At the DFT (r2SCAN) level, calcium silicon nitride (CaSiN₂) (space group I4̄2d) (remark: signs depend on the cell's orientation) shows an ions' part of the Pockels coefficient (r63) of -2.15 pm/V and an ions' part of the Pockels coefficient (r41) of -0.67 pm/V.
According to DFT (r2SCAN), LiMgAlF₆ (space group P321) (remark: signs depend on the cell's orientation) has an ions' part of the Pockels coefficient (r41) of -0.08 pm/V and an ions' part of the Pockels coefficient (r11) of 0.02 pm/V.